Simulation summary

Calculations on ScAlO3 (R3c) with DFT (r2SCAN) yield an E$_{form}$ of -3.54 eV atom⁻¹. Calculations on monoclinic Ti$_8$Bi$_2$Te (C2/m, monoclinic) with DFT (r2SCAN) yield an E$_{form}$ of -0.22 eV atom⁻¹. Calculations on monoclinic C$_{15}$H$_{12}$BrN$_3$O (P2$_1$, monoclinic) with r2SCAN+rVV10 yield an E$_{form}$ of 0.02 eV atom⁻¹. With HSEsol, we obtain for β-Ga2Se3 (Cc) an E$_{form}$ of -0.70 eV atom⁻¹. Experimentally, Ga2Se3 (phase not stated) has a formation enthalpy of -406 kJ/mol (298 K, emf cell). With DFT (r2SCAN), we obtain for Ba2Ag(PO4)2 (P21/c) an E$_{form}$ of -2.50 eV atom⁻¹. Calculations on monoclinic GeS$_2$ (germanium disulfide) (P2$_1$/c, monoclinic) with HSE06+D3 yield an E$_{form}$ of -0.39 eV atom⁻¹. When GeS2 (phase not stated) is measured, the formation enthalpy is -125.4 kJ/mol (298 K). With DFT (r2SCAN), we obtain for MnPt12Sb3 (P4/mmm) an E$_{form}$ of -0.24 eV atom⁻¹. With DFT (r2SCAN), we obtain for tetragonal La$_2$Sc$_2$Sb$_2$P (I4/mmm, tetragonal) an E$_{form}$ of -1.29 eV atom⁻¹. With DFT (r2SCAN), we obtain for GeAs4S8 (F-43m) an E$_{form}$ of -0.13 eV atom⁻¹. Calculations on trigonal Ru$_4$PtNi (P3m1, trigonal) with r2SCAN+rVV10 yield an E$_{form}$ of 0.09 eV atom⁻¹. Calculations on cubic Ni$_8$RuS$_8$ (Fm$\bar{3}$m, cubic) with DFT (r2SCAN) yield an E$_{form}$ of -0.51 eV atom⁻¹. With r2SCAN+rVV10, we obtain for tetragonal NdScGe (I4/mmm, tetragonal) an E$_{form}$ of -0.85 eV atom⁻¹. Calculations on orthorhombic Y$_2$Ga$_4$Al$_3$ (Cmce, orthorhombic) with DFT (r2SCAN) yield an E$_{form}$ of -0.49 eV atom⁻¹. With RPBE, we obtain for alpha-manganese sulfate an E$_{form}$ of -1.29 eV atom⁻¹. Measurements on it find a formation enthalpy of -1066.5 kJ/mol, or -1.8423 eV/atom (single crystal, 298 K). With r2SCAN+rVV10, we obtain for monoclinic ErICl$_2$ (C2/m, monoclinic) an E$_{form}$ of -2.32 eV atom⁻¹. Calculations on La2Pd3 (Cmce) with DFT (r2SCAN) yield an E$_{form}$ of -0.80 eV atom⁻¹. Calculations on a nanosheet of trigonal Ge$_2$Bi$_2$S$_5$ (P$\bar{3}$m1, trigonal) (1 layer) with r2SCAN+rVV10 yield an E$_{form}$ of -0.34 eV atom⁻¹. Calculations on rhombohedral CuRh$_3$O$_6$ (R3, rhombohedral) with r2SCAN+U yield an E$_{form}$ of -0.91 eV atom⁻¹. Calculations on cubic Sr$_3$SnSe$_4$ (Pm$\bar{3}$m, cubic) with DFT (r2SCAN) yield an E$_{form}$ of -1.87 eV atom⁻¹. With DFT (r2SCAN), we obtain for hexagonal YAuGa (P$\bar{6}$m2, hexagonal) an E$_{form}$ of -0.91 eV atom⁻¹. Calculations on triclinic ZnGa$_7$Al$_4$ (P$\bar{1}$, triclinic) with DFT (r2SCAN) yield an E$_{form}$ of 0.11 eV atom⁻¹. With r2SCAN+U+rVV10, we obtain for rhombohedral Li$_2$MnGeBr$_6$ (R3, rhombohedral) an E$_{form}$ of -1.21 eV atom⁻¹. Calculations on tetragonal BaMnBiF (P4/nmm, tetragonal) with r2SCAN+rVV10 yield an E$_{form}$ of -1.98 eV atom⁻¹. With DFT (r2SCAN), we obtain for Sc4Ni2GaGe4 (C2/m) an E$_{form}$ of -0.80 eV atom⁻¹. With hybrid DFT (HSE06), we obtain for rhombohedral Mn$_2$Ti$_3$O$_8$ (R$\bar{3}$m, rhombohedral) an E$_{form}$ of -2.75 eV atom⁻¹. With r2SCAN+U, we obtain for MnV4O12 (C2) an E$_{form}$ of -2.15 eV atom⁻¹. Calculations on TaSn4S6Se4 (P3m1) with optB86b-vdW (remark: doubtful: it includes the strain energy of another functional's geometry) yield an E$_{form}$ of -0.54 eV atom⁻¹. With DFT (r2SCAN), we obtain for tetragonal Ta$_5$W$_4$ (I4/mmm, tetragonal) an E$_{form}$ of -0.09 eV atom⁻¹. Calculations on monoclinic WAl$_4$ (Cm, monoclinic) with hybrid DFT (HSE06) yield an E$_{form}$ of -0.19 eV atom⁻¹. With r2SCAN+rVV10, we obtain for Cr2GeTe6 (P-31m) an E$_{form}$ of -0.23 eV atom⁻¹. Calculations on C10H4F2O2S (Pnma) with r2SCAN+rVV10 yield an E$_{form}$ of -0.27 eV atom⁻¹. With DFT (r2SCAN), we obtain for orthorhombic LaCrS$_3$ (Pnma, orthorhombic) an E$_{form}$ of -1.80 eV atom⁻¹.